Simulation summary

Pd₄Rh₂La (I4/mmm); MACE-MPA-0 (machine-learned potential); conventional cell volume (14 atoms): 246.1 Å³; volume per atom: 17.58 Å³
olivine ZnTm₂S₄; DFT (PBE); volume of the conventional unit cell (Z = 4): 656.3 Å³
K3PbS3 (C2/m); r2SCAN+rVV10; unit-cell volume: 876.1 Å³; number of atoms in the cell: 28; volume per atom: 31.29 Å³
BaAg2InSe4 (I-42m); hybrid DFT (HSE06); cell volume (Z = 2): 440.7 Å³
CrMo₃N₄ (P6̄m2); MACE-MPA-0 (machine-learned potential); unit cell volume (8 atoms): 76.92 Å³
MnAg3 (Pm-3m); DFT (r2SCAN); conventional cell volume: 68.40 Å³; number of atoms in the cell: 4
In₄CdSb₄Se (Cm); PET-OMat-S (machine-learned potential) (remark: doubtful); unit cell volume: 707.6 Å³; number of atoms in the cell: 20
BaMg2Sb2 (P-3m1); r2SCAN+rVV10; conventional cell volume (Z = 1): 160.7 Å³
Sn₃Nb₂Ge (Fdd2); DFT (r2SCAN); unit-cell volume: 1028 Å³; number of formula units Z: 8
ZrGeO₄ (Cm); rigid-ion Morse (force field); conventional cell volume: 314.4 Å³; number of atoms in the cell: 24
PdTaHfSi₂ (Cm); DFT (PBEsol); volume of the unit cell (10 atoms): 155.0 Å³
C21H21ClSn (R3); r2SCAN+rVV10; cell volume V (hexagonal axes): 1389 Å³; number of atoms in the cell: 132
Bi₂LaLi₂Ag (P3̄m1); PET-OMAD-S (machine-learned potential); volume of the conventional unit cell (6 atoms): 140.8 Å³; volume per atom: 23.47 Å³
MgCo (Fd-3m); DFT (r2SCAN); unit cell volume: 1463 Å³; number of atoms in the cell: 96
NiFeZrSi₂ (I4̄m2); MACE-MPA-0 (machine-learned potential); unit-cell volume (Z = 2): 138.2 Å³
GaAlO3 (R-3); MACE-MPA-0 (machine-learned potential); unit cell volume (hexagonal axes, 30 atoms): 280.2 Å³